| Compound | Symmetry | Case | Functional | Remark | Result | lab value |
|---|---|---|---|---|---|---|
| CaSc2Pt3 | P4/mmm, No. 123 | - | AM05 | - | density of states within about 0.2 eV of the Fermi energy 0.540 states/eV per atom | - |
| CaPdZnGa | R3m, No. 160 | - | r²SCAN | - | D(EF) 0.51 per eV per atom | - |
| Mg2Rh3In | Cmmm | - | PET-OMat-S (machine-learned potential) | - | frequency of the lowest Γ-point optical mode (negative values denote imaginary frequencies) 74.07 cm^-1 | - |
| CoCO3 | R-3c | - | r²SCAN | - | calculated density 4.27 g/cm³; E_hull (compound itself excluded from the hull) -67 meV atom⁻¹; atomization energy per atom 5.53 eV per atom | density = 4.13 g/cm³ (288 to 298 K) |
| Ni7GaGe2 | I4/mmm, No. 139 | - | r²SCAN | - | unscreened Drude plasma frequency ħω_p 3.57 eV; minimum unscreened plasma energy over polarizations 3.35 eV; energy of the lowest plasmon mode 16.51 eV; plasmonic figure of merit −ε′/ε″ at 633 nm 0.53; percentage of solar radiation absorbed by an opaque slab 36 %; visible light transmittance of a 10 nm film 30 % | - |
| CsMnZrSe3 | Cmcm, No. 63 | - | r²SCAN+rVV10 | - | NN Mn–Se separation 2.46 Å; NN Zr–Se separation 2.75 Å; NN Cs–Se separation 3.57 Å | - |
| Sc2MnZn6 | P-3m1 | - | r²SCAN | - | magnetic moment per atom 0.00 μB/atom | - |
| Pd2Te3 | Pmmn | - | r²SCAN+rVV10 shifted to the HSE06 gap | - | refractive index in the long-wavelength limit 3.89; optical dielectric constant 15.1; RI at 589 nm 4.21; birefringence Δn at long wavelengths 0.572; double refraction for 589 nm light 0.995; direct absorption onset at α = 1 μm⁻¹ 1.11 eV | - |
| EuGa2 | Imma | - | r²SCAN | - | μ_0M_s 1.26 T; spin polarization at the Fermi level 71 % | - |
| GaSnTaS5 | P3m1, No. 156 | - | r²SCAN+rVV10 | - | cell volume per atom 21.4 Å3/atom | - |
| In3ZrF7 | P1, No. 1 | - | r²SCAN+rVV10 and r²SCAN | signs depend on the cell's orientation | piezoelectric stress constant (e31) 0.10 C/m²; piezoelectric stress constant (e32) 0.92 C/m²; piezoelectric stress constant (e33) 0.24 C/m²; piezoelectric stress constant (e34) -0.09 C/m²; piezoelectric stress constant (e35) -0.05 C/m²; piezoelectric stress constant (e36) 0.29 C/m² | - |
| WTeO6 | R-3 | holes | r²SCAN with spin–orbit coupling | - | peak relaxation-time-normalized power factor at 300 K 20 ×10¹⁰ W/(m K² s); peak relaxation-time-normalized power factor at 600 K 41 ×10¹⁰ W/(m K² s); peak relaxation-time-normalized power factor at 900 K 53 ×10¹⁰ W/(m K² s) | - |
| Fr2NpO4 | I4/mmm, No. 139 | - | r²SCAN+U | - | NN Np–O separation 1.89 Å; NN Fr–O separation 3.15 Å | - |
| Cs9Fe2O8 | C2/c, No. 15 | - | r²SCAN+U | - | magnetic moment per atom 0.47 μB/atom | - |
| Y3Mg3Pt2Cu | P-62m | - | r²SCAN | - | Y-site Vzz 4.83 ×10²¹ V/m²; Y-site field-gradient asymmetry parameter 0.47; Mg-site Vzz -0.33 ×10²¹ V/m²; Mg-site field-gradient asymmetry parameter 0.37; magnitude of e²qQ/h at the Mg site 1.59 MHz; highest nuclear quadrupole resonance frequency of magnesium 0.464 MHz | - |
| CsCo2PdBr8 | R-3, No. 148 | - | HSE06 | - | theoretical E_gap 1.01 eV | - |